formula, symmetry, case, functional, remark, result
Hg4Zn3Se2Te5, R3m, -, PET-OMAD-S (machine-learned potential), -, V/N 30.1 Å³/atom
(001) Ba4Cl4Si surface, C2/m, 9.7 Å film, MS1, -, surface IP 2.71 eV
SnS, P-1, -, r2SCAN+rVV10, -, average net Bader charge per Sn atom 1.03 e; average net Bader charge per S atom -1.03 e
Ge2In3PtSr3, P-62m, -, r²SCAN, -, V/N 25.3 Å³/atom
In4GeSb2Te, I-42m, "Sb and Te on each other's sites, charge: 0", r2SCAN+rVV10, -, formation energy of a close antisite pair 0.10 eV
ordered TaAs0.25P1.75, P1, -, r²SCAN, -, maximum zone-centre phonon frequency ω_max of the modelled cell 437.2 cm⁻¹; energy relative to the composition-weighted average of TaP2 and TaAs2 in their C2/m forms 7.178 meV per atom
Cu5LaMg, Pnma, -, r²SCAN, -, dNN(Cu–Cu) 2.47 Å; shortest Mg–Cu bond length 2.73 Å; shortest La–Cu bond length 2.94 Å
MnMoO6Sr2, P1, -, r2SCAN+U, -, magnetic moment per atom 0.00 Bohr magnetons per atom
C8H8N4O2, P-1, -, r2SCAN + SOC, -, r²SCAN energy gap with spin-orbit interaction 3.03 eV
lithium copper vanadate, Imma, at 300 K, r²SCAN, -, phonon thermal conductivity 4.5 W/(m K); lattice contribution to thermal conductivity in the isotopically pure limit 4.5 W/(m K); κ_lat (grain size 100 nm) 3.6 W/(m K); thermal diffusivity due to phonons 1.5 mm²/s; volumetric specific heat at constant volume 3.07 MJ/(m³ K)
Li4O6ScU, C2, -, r2SCAN+U, -, electron mass parallel to the b-axis 6.6 m_0; effective mass mn* for electrons 9° away from the a axis 16 m_0
Fe2Hf3Mn, P4/mmm, -, r²SCAN, -, G-modulus 70.0 GPa; Young's modulus 176 GPa; Poisson ratio (ν) 0.25; theoretical density 12.1 g/cm³; modulus of hydrostatic compression 119 GPa; universal anisotropy 0.08
Br2F3Tl5, C2/m, "sulfur at the bromine position (SBr), 25% S", LDA, doubtful, total spin moment per cell 0.356 μ_B; maximum site-projected spin moment 0.071 μ_B
C14H10FNO2, P-1, -, r2SCAN+rVV10 shifted to the HSE06 gap, -, direct absorption onset at α = 1 μm⁻¹ 4.38 eV; calculated excess of the optical onset over the energy gap 1.13 eV; direct absorption onset at α = 10 μm⁻¹ 4.75 eV; α_direct at λ = 589 nm 0.00 per μm; theoretical maximum power conversion efficiency of a 0.5 μm thick solar cell from direct absorption 0.3 %
SrZnIn, P63/mmc, -, r²SCAN, -, L* 80; CIELAB a* 2; yellowness (b*) 26; C* (CIELAB color) 27
Ba2BiMgSb, Cmc2_1, chromium at the magnesium position (CrMg), r2SCAN+rVV10 with HSE06 band edges, -, number of unpaired spins in charge state +1 3; number of unpaired spins in charge state 0 4; number of unpaired spins in charge state -1 5
Al3Au2HfRhZr2, Amm2, -, r²SCAN, -, V/N 17.9 Å³/atom
Sr8PN2, C2/m, -, r2SCAN+rVV10, -, calculated band gap 0.00 eV
Fe2Si5Ti4, Ibam, -, r²SCAN, -, plasma energy ħω_p 1.66 eV; Fermi velocity vF (rms) 1.78 ×10⁵ m/s; ρλ 34.2 ×10⁻¹⁶ Ω m²; smallest intraband plasma frequency 1.14 eV; max. plasma freq. 2.07 eV; ρ × λ (best axis) 23.7 ×10⁻¹⁶ Ω m²
Ag4Br6Sn, Cm, -, r2SCAN+rVV10, -, average Bader volume of Ag 20.0 Å^3; average Bader volume of Sn 22.1 Å^3; average Bader volume of Br 31.1 Å^3
AgCl9Mn2Rb3, P-3m1, -, r2SCAN+U+rVV10, -, shortest Mn–Cl bond length 2.43 Å; shortest Ag–Cl bond length 2.60 Å; shortest Rb–Cl bond length 3.53 Å
Rb2TaTe3, P-1, -, r2SCAN+rVV10, -, average net Bader charge per Rb atom 0.81 e; average net Bader charge per Ta atom 1.26 e; average net Bader charge per Te atom -0.96 e
BiSb3Te6, R-3m, "temperature: 600, bands: hse06, carriers: holes, doping: 19", "strained cells' levels (r2SCAN, without spin-orbit coupling)", -, deformation potential E_def of the valence band 5.5 eV
TiCoSb(110) [F-43m]/As2Se3(010) [P2_1/c], -, -, r2SCAN+rVV10, -, interface separation energy 1.47 J/m²; shortest interfacial contact distance 2.33 Å; dipole potential step across the interface -0.99 eV
YZr2In, Cmcm, -, r²SCAN, -, DOS at the Fermi level 0.75 per eV per atom
As4NbRb5Sr, Cc, -, r2SCAN+rVV10, -, average Bader volume of Rb 30.3 Å^3; average Bader volume of Sr 22.9 Å^3; average Bader volume of Nb 17.6 Å^3; average Bader volume of As 46.8 Å^3
B2 CoGa, Pm-3m, "+3% biaxial strain in the (111) plane, other dimensions held", MACE-MPA-0 (machine-learned potential), -, lowest zone-centre optic mode frequency (negative when imaginary) 162.3 cm⁻¹
CuBe2GaSe4, I-4, temperature: 300, "Boltzmann equation in PET-MAD, on a structure that the potential relaxed and DFT didn't", -, "MLIP-BTE ⟨κ_lat⟩ at 300 K 12.41 W/(m K); κL along the highest-κL direction (BTE, MLIP, 300 K) 12.95 W/(m K); phonon thermal conductivity κph in the direction where it is lowest, from the Boltzmann equation with an ML potential at 300 K 11.33 W/(m K); ratio of κL along the most conductive direction to that along the least conductive at 300 K (Boltzmann transport, ML interatomic potential) 1.14; average isotopically pure lattice thermal conductivity at 300 K (BTE, machine-learning potential) 12.69 W/(m K); avg. phonon linewidth/frequency (300 K, BTE, ML potential) 0.93 %"
(110) F3InTl surface, C2/m, 16.7 Å film, HSEsol, -, surface IP 6.35 eV
ordered Cs0.5K0.5FeI4, C2/m, -, r2SCAN+U+rVV10, -, average Bader volume of Cs 41.8 Å^3; average Bader volume of K 25.8 Å^3; average Bader volume of Fe 14.0 Å^3; average Bader volume of I 54.3 Å^3
Cu4FeV, Cmmm, -, r²SCAN, doubtful, mean density of states in a window of roughly ±0.4 eV centred on EF 0.565 states/eV per atom; Hill-averaged shear modulus GH 54.05 GPa; isotropic Young's modulus in the Voigt–Reuss–Hill (VRH) scheme 144.2 GPa; maximum zone-centre phonon frequency ω_max of the modelled cell 274.6 cm⁻¹; maximum site-projected spin moment 2.655 μ_B; Poisson's ratio (Voigt–Reuss–Hill average) 0.334
Ca5CdO6, C2/m, -, r²SCAN, -, formation energy from the elements -2.90 eV per atom